DFT results

formula  space group  theory  cell volume V (Z = 2) [Å³]
Rb2WI6  I4/m  r2SCAN+U+rVV10  723.1